formula & space group & method & result \\
\hline
Ba2CdSeO6 & No. 225 & PBEsol+D3(BJ) & volume of the unit cell 530.7 Å³; number of formula units Z 4; volume per atom 13.27 Å³ \\
HgInPSe & R3m & N12 & volume of the unit cell (hexagonal axes) 323.3 Å³; number of formula units Z 3 \\